We ran r2SCAN meta-GGA on Ni2Y2O7 (space group Fd-3m) and found that its ΔHf is -2.3 eV per atom.
When Mg2Ga6Al (space group Amm2) is calculated with r2SCAN meta-GGA, the volume-specific absorption cross-section σ_abs/V of a small sphere in H₂O (400–700 nm) is 3.3 μm²/μm³ and the volume-specific absorption cross-section σ_abs/V of a small sphere in H₂O (700–1350 nm) is 0.94 μm²/μm³.